Computed values

C16H16Au2Cl4CuN10 (No. 12)
functional: r2SCAN+rVV10
atomic volume: 13.1 Å³ per atom

Ag3BO3 (silver(I) orthoborate) (No. 167)
functional: DFT-r2SCAN
Bader partial charge averaged over Ag sites: 0.60 e
Bader partial charge averaged over B sites: 2.41 e
Bader partial charge averaged over O sites: -1.40 e

Yb5Re2O12 (No. 12)
functional: DFT-r2SCAN
enthalpy of formation: -2.92 eV/atom

MnCo3Se4 (P-43m)
functional: DFT-PBEsol
elastic tensor component C44: 12.20 GPa
maximum local spin moment: 1.352 Bohr magnetons
Poisson's ratio νH in the Hill approximation: 0.368
polycrystalline P-wave velocity: 3.586 km/s
polycrystalline shear wave velocity: 1.637 km/s
Debye temperature from elastic constants: 211.7 K

Ga2AlP3 (Cm), at 2 GPa
functional: GLLB-SC
hole effective mass mh* harmonically averaged over directions: 0.363 mₑ

zincblende zinc monoselenide
functional: PBE0
elastic tensor component C33: 87.6 GPa
elastic tensor component C44: 40.4 GPa
elastic tensor component C66: 40.4 GPa
expt.: C44 = 44 GPa (cubic, 293 K)

Mo2S3 (molybdenum(III) sulfide) (No. 11)
functional: HSE06+D3
remark: in its own antiferromagnetic order
magnetic moment per atom: 0.00 μ_B/atom

CaMo3P (I4/mmm)
functional: DFT-r2SCAN
magnetic moment per atom: 0.00 μ_B/atom

La4InGa3 (No. 166)
functional: DFT-r2SCAN
reflectivity (450 nm): 60 %
reflectivity (550 nm): 65 %
reflectivity (633 nm): 59 %
reflectivity (650 nm): 59 %

Rh5CuZn6 (No. 71)
functional: DFT-r2SCAN
4d-projected electron count per Rh site in the occupied bands: 8.8
EF-referenced center of mass of the occupied Rh 4d partial DOS: -2.01 eV
3d-projected electron count per Cu site in the occupied bands: 9.8
EF-referenced center of mass of the occupied Cu 3d partial DOS: -2.87 eV
3d-projected electron count per Zn site in the occupied bands: 10
EF-referenced center of mass of the occupied Zn 3d partial DOS: -6.88 eV

NbPo2H (No. 160), 2D form, 3-layer-thick film
functional: rVV10
cleavage energy: 0.49 J/m^2

La3CuO6 (P2/m)
functional: r2SCAN+U
shear modulus of elasticity: 53 GPa
Young's modulus E: 141 GPa

ThAs2 (Pnma), electrons
functional: r2SCAN+SOC
remark: The undoped crystal's own electrons and holes change the coefficient by 10 μV/K or more up to 10²⁰ per cm³ at 300 K, up to 10²⁰ at 600 K and up to 10²⁰ at 900 K, and the second set's often at heavier doping and lower temperature too. Those values, of which some even have their sign reversed, hang on the overlap, and on giving electrons and holes the same relaxation time. r2SCAN can close a real gap. HSE06 gives these bands no gap
Seebeck coefficient at 300 K and a carrier concentration of 1e+18 cm⁻³: 19 uV/K
Seebeck coefficient at 300 K and a carrier concentration of 1e+19 cm⁻³: 16 uV/K
Seebeck coefficient at 300 K and a carrier concentration of 1e+20 cm⁻³: -15 uV/K
Seebeck coefficient at 300 K and a carrier concentration of 1e+21 cm⁻³: -29 uV/K

Sc3NbPt12 (No. 123)
functional: DFT-r2SCAN
computed bandgap: 0.00 eV

rock-salt LiBr (Fm-3m)
functional: DFT-PBEsol
incompressibility: 29 GPa
expt.: bulk modulus = 23.8 GPa (rocksalt, 293 K)

amorphous HfSiO4, Ir on Hf's site, mean over sites
functional: DFT-HSE06
remark: this method failed its lab check; a learned potential made the glass
(3−/2−) level relative to the valence band maximum: 4.50 eV
(3−/2−) level's depth below the conduction band minimum: 1.44 eV
(3−/−) level relative to the valence band maximum: 4.28 eV
(3−/−) level's depth below the conduction band minimum: 1.66 eV